Simulation summary

Compound & Space group & Method & Result \\
\hline
intermetallic CrCo₇ & P4/mmm & r2SCAN & magnetic moment 1.9 μB per atom \\
intermetallic NiPd₂Pt₂ & R3̄m & r2SCAN & site moments (Ni) 1.16 μB; site moments (Pd) 0.35 μB; site moments (Pt) 0.30 μB \\
HgZn₄S₂Te₃ & R3m & PET-OMAD-S (machine-learned potential) & bulk modulus 52 GPa \\
Sc₂CrZrS₆ (scandium chromium zirconium sulfide) & R3 & r2SCAN & nearest neighbours (Cr–S) 2.49 Å; nearest neighbours (Zr–S) 2.54 Å; nearest neighbours (Sc–S) 2.55 Å \\
HgAlGaSe₂ (mercury aluminum gallium selenide) & C2/m & DD-RSH-CAM & calculated band gap 2.0 eV \\
Cd₂OS & Cm & r2SCAN & bulk modulus 68 GPa \\
LiSnSbS₄ & Imma & r2SCAN shifted to the HSE06 gap & refractive index at 589 nm (along a) 2.51; refractive index at 589 nm (along b) 2.74; refractive index at 589 nm (along c) 2.79 \\
intermetallic YPdPt₆Al₄ & P6̄m2 & r2SCAN & volume 16 Å³ per atom \\